First-principles data

formula; space group; case; functional; 100 × F_cubic/F_harmonic at classical thermal displacements; four-phonon share of heat-carrying phonon scattering in per cent; percentage contribution of tunneling to thermal conductivity
CuBi3SrS6; Pmc21, no. 26; at 300 K; r²SCAN; 21; 16; 35
ScY3S6; R-3, no. 148; at 300 K; r²SCAN; 18; 4; 6
MnSb2O4; P42/mbc; at 300 K; r2SCAN+U; 17; 20; 13
CuAu-ordered GaAs0.5P0.5; -; at 300 K; r²SCAN; 16; 8; 0.00
Ba2OI2; Ibam; at 600 K; r2SCAN+rVV10; 29; 19; 27
iron diindium tetrasulfide; I-42m, no. 121; at 600 K; r2SCAN+rVV10; 27; 20; 4
GaPt2Zr2Sb; I-42d, no. 122; at 600 K; r²SCAN; 19; 8; 6
Rb6OBr4; R-3c, no. 167; at 300 K; r2SCAN+rVV10; 30; 14; 37
Ag5MgSbO6; P-31c; at 300 K; r²SCAN; 19; 23; 17
CaFe2O4-type strontium scandate; -; at 600 K; r²SCAN; 19; 8; 20
La2Cl5; P21/m, no. 11; at 300 K; r2SCAN+rVV10; 20; 7; 6
GaBiTeO6; P312, no. 149; at 300 K; r²SCAN; 13; 8; 4
HfHo2S5; Pnma, no. 62; at 600 K; r²SCAN; 22; 7; 20
CaLaCrTiO6; Pc; at 600 K; r2SCAN+U; 18; 11; 31
α-ZrBa2F8; -; at 300 K; r²SCAN; 17; 12; 36
CrGaMgS4; Imma, no. 74; at 600 K; r²SCAN; 24; 10; 11